Simulation summary

When Sr3Ga2S6 (I4/mmm) is calculated with DFT-LDA, the volume is 22.6 Å³ per atom.